DFT results

Crystal  Space group  Functional  Result
Ce1 Pu2 S3  P-3m1  DFT-r2SCAN  unit cell volume 137.9 Å³; number of atoms in the cell 6
Fe1 Ni9 V2  Immm  DFT-r2SCAN  cell volume (24 atoms) 260.6 Å³